Computed values

ErKS2 (space group R-3m), calculated at 600 K; r2SCAN+rVV10; κL ∥ a (within one 100 nm grain): 2.5 W/(m K); lattice thermal conductivity along the b axis within a single 100 nm grain: 2.5 W/(m K); single-grain lattice thermal conductivity κl (c axis, 100 nm grain): 1.0 W/(m K)